With DFT (r2SCAN), we obtain for Cr5As (C2/m) an energy above hull of 170 meV/atom, a cohesive energy of 3.35 eV/atom, a states at Fermi level of 0.32 per eV per atom, an unenhanced Sommerfeld coefficient of 4.50 mJ/(mol K²) and a density of 6.57 g/cm³.
With DFT (r2SCAN), we obtain for cubic Ag3 Cs1 F12 Na4 (Im-3, cubic) an energy above hull of 10 meV/atom, a cohesive energy of 3.38 eV/atom, a states at Fermi level of 0.76 per eV per atom, an unenhanced Sommerfeld coefficient of 36.0 mJ/(mol K²) and a density of 4.44 g/cm³.
With DFT (r2SCAN), we obtain for Ti3CrIn2C2 (P3m1) an energy above hull of 70 meV/atom, a cohesive energy of 5.29 eV/atom, a states at Fermi level of 0.29 per eV per atom, an unenhanced Sommerfeld coefficient of 5.44 mJ/(mol K²) and a density of 6.37 g/cm³.
With r2SCAN+U, we obtain for trigonal Cu1 Fe2 O9 Sr3 (P-3m1, trigonal) an energy above hull of 57 meV/atom, a states at Fermi level of 0.34 per eV per atom, an unenhanced Sommerfeld coefficient of 12.2 mJ/(mol K²) and a density of 5.64 g/cm³.
Calculations on tetragonal Ga1 Sn2 Ta5 (I4/mcm, tetragonal) with DFT (r2SCAN) yield an energy above hull of 21 meV/atom, a cohesive energy of 6.28 eV/atom, a states at Fermi level of 0.56 per eV per atom, an unenhanced Sommerfeld coefficient of 10.56 mJ/(mol K²), a density of 13.9 g/cm³ and a formation energy with spin-orbit coupling of -0.159 eV/atom.
With DFT (r2SCAN), we obtain for TiNb5 (C2/m) an energy above hull of 15 meV/atom, a cohesive energy of 6.13 eV/atom, a states at Fermi level of 1.56 per eV per atom, an unenhanced Sommerfeld coefficient of 22.08 mJ/(mol K²) and a density of 7.94 g/cm³.
Calculations on monoclinic Ag3 Au1 Sr6 (P21/m, monoclinic) with DFT (r2SCAN) yield an energy above hull of 58 meV/atom, a cohesive energy of 2.58 eV/atom, a states at Fermi level of 0.75 per eV per atom, an unenhanced Sommerfeld coefficient of 17.6 mJ/(mol K²), a density of 4.73 g/cm³ and a formation energy with spin-orbit coupling of -0.297 eV/atom.
Calculations on tetragonal Rh1 Ru1 Ti2 (P4/mmm, tetragonal) with DFT (r2SCAN) yield an energy above hull of 15 meV/atom, a cohesive energy of 6.09 eV/atom, a states at Fermi level of 0.77 per eV per atom, an unenhanced Sommerfeld coefficient of 7.24 mJ/(mol K²) and a density of 8.55 g/cm³.
Calculations on Sr2AuZn4Si3 (P-4m2) with DFT (r2SCAN) yield an energy above hull of 77 meV/atom, a cohesive energy of 3.07 eV/atom, a states at Fermi level of 0.27 per eV per atom, an unenhanced Sommerfeld coefficient of 6.3 mJ/(mol K²), a density of 6.17 g/cm³ and a formation energy with spin-orbit coupling of -0.380 eV/atom.
Calculations on monoclinic La7 Pt1 Rh4 (Cm, monoclinic) with DFT (r2SCAN) yield an energy above hull of 24 meV/atom, a cohesive energy of 5.35 eV/atom, a states at Fermi level of 0.67 per eV per atom, an unenhanced Sommerfeld coefficient of 19.0 mJ/(mol K²), a density of 7.75 g/cm³ and a formation energy with spin-orbit coupling of -0.764 eV/atom.
With r2SCAN+U, we obtain for monoclinic Ca2 Mn2 O5 (Cm, monoclinic) an energy above hull of 70 meV/atom, a states at Fermi level of 0.07 per eV per atom, an unenhanced Sommerfeld coefficient of 1.44 mJ/(mol K²) and a density of 4.05 g/cm³.
Calculations on SrNi2Bi2 (P21/m) with DFT (r2SCAN) yield an energy above hull of 113 meV/atom, a cohesive energy of 3.44 eV/atom, a states at Fermi level of 0.56 per eV per atom, an unenhanced Sommerfeld coefficient of 6.65 mJ/(mol K²), a density of 9.15 g/cm³ and a formation energy with spin-orbit coupling of -0.269 eV/atom.
With DFT (r2SCAN), we obtain for rhombohedral La3 Mg2 Zn7 (R-3m, rhombohedral) an energy above hull of 67 meV/atom, a cohesive energy of 2.41 eV/atom, a states at Fermi level of 0.68 per eV per atom, an unenhanced Sommerfeld coefficient of 19.2 mJ/(mol K²) and a density of 6.16 g/cm³.
With r2SCAN+rVV10, we obtain for monoclinic Ag2 Ni1 Sr8 (C2/m, monoclinic) an energy above hull of 77 meV/atom, a cohesive energy of 2.46 eV/atom, a states at Fermi level of 0.60 per eV per atom, an unenhanced Sommerfeld coefficient of 15.5 mJ/(mol K²) and a density of 3.42 g/cm³.
Calculations on monoclinic Ga1 Pd8 Pt2 (C2/m, monoclinic) with DFT (r2SCAN) yield an energy above hull of 10 meV/atom, a cohesive energy of 4.47 eV/atom, a states at Fermi level of 1.26 per eV per atom, an unenhanced Sommerfeld coefficient of 32.7 mJ/(mol K²), a density of 13.34 g/cm³ and a formation energy with spin-orbit coupling of -0.201 eV/atom.
With DFT (r2SCAN), we obtain for orthorhombic Ni2 Sc3 Si2 (Pbcm, orthorhombic) an energy above hull of 15 meV/atom, a cohesive energy of 5.19 eV/atom, a states at Fermi level of 0.78 per eV per atom, an unenhanced Sommerfeld coefficient of 12.88 mJ/(mol K²) and a density of 4.54 g/cm³.
With DFT (r2SCAN), we obtain for Y4CO3 (P2/c) an energy above hull of 41 meV/atom, a cohesive energy of 6.64 eV/atom, a states at Fermi level of 0.25 per eV per atom, an unenhanced Sommerfeld coefficient of 4.72 mJ/(mol K²) and a density of 5.95 g/cm³.
With DFT (r2SCAN), we obtain for monoclinic Ge1 In1 La4 (P21/m, monoclinic) an energy above hull of 44 meV/atom, a cohesive energy of 4.26 eV/atom, a states at Fermi level of 0.62 per eV per atom, an unenhanced Sommerfeld coefficient of 8.76 mJ/(mol K²) and a density of 6.44 g/cm³.
Calculations on Hf3AlO (Cmcm) with DFT (r2SCAN) yield an energy above hull of 54 meV/atom, a cohesive energy of 6.41 eV/atom, a states at Fermi level of 0.47 per eV per atom, an unenhanced Sommerfeld coefficient of 5.60 mJ/(mol K²), a density of 11.66 g/cm³ and a formation energy with spin-orbit coupling of -1.310 eV/atom.
With DFT (r2SCAN), we obtain for orthorhombic Co2 Er6 Ga1 (Immm, orthorhombic) an energy above hull of 15 meV/atom, a states at Fermi level of 0.69 per eV per atom, an unenhanced Sommerfeld coefficient of 14.67 mJ/(mol K²), a density of 9.45 g/cm³ and a net moment without 4f moments of 0.30 μB per formula unit.
With r2SCAN+U, we obtain for monoclinic Ni3 O16 P4 Ti1 (Pm, monoclinic) an energy above hull of 96 meV/atom, a states at Fermi level of 0.09 per eV per atom, an unenhanced Sommerfeld coefficient of 4.8 mJ/(mol K²) and a density of 3.81 g/cm³.
Calculations on trigonal Ag1 Pd2 Te3 (P-3m1, trigonal) with DFT (r2SCAN) yield an energy above hull of 30 meV/atom, a cohesive energy of 3.25 eV/atom, a states at Fermi level of 0.21 per eV per atom, an unenhanced Sommerfeld coefficient of 2.88 mJ/(mol K²), a density of 8.01 g/cm³ and a formation energy with spin-orbit coupling of -0.259 eV/atom.
With r2SCAN+rVV10, we obtain for hexagonal Cr1 Nb3 Te6 (P6322, hexagonal) an energy above hull of 13 meV/atom, a cohesive energy of 4.44 eV/atom, a states at Fermi level of 0.37 per eV per atom, an unenhanced Sommerfeld coefficient of 8.6 mJ/(mol K²), a density of 7.35 g/cm³ and a formation energy with spin-orbit coupling of -0.524 eV/atom.
Calculations on tetragonal ordered Mg3In0.25Ga0.75 (P4/mmm, tetragonal) with DFT (r2SCAN) yield an energy above hull of 35 meV/atom, a cohesive energy of 2.05 eV/atom, a states at Fermi level of 0.38 per eV per atom, an unenhanced Sommerfeld coefficient of 3.56 mJ/(mol K²) and a density of 3.10 g/cm³.